Calculated properties

Calculations on ZrTiZnAl in P4mm with r2SCAN meta-GGA yield a quadrupole coupling size (Ti) of 8.27 MHz, a highest NQR line (Ti) of 1.77 MHz, a field gradient Vzz (Zn) of -4.50 ×10²¹ V/m², a field gradient's asymmetry (Zn) of 0.00, a quadrupole coupling size (Zn) of 13.3 MHz and a highest NQR line (Zn) of 3.98 MHz. With r2SCAN+rVV10, we obtain for orthorhombic Na$_2$CaZnBi$_2$ in Pmc2$_1$, #26 a quadrupole coupling size (Zn) of 6.84 MHz and a highest NQR line (Zn) of 1.83 MHz.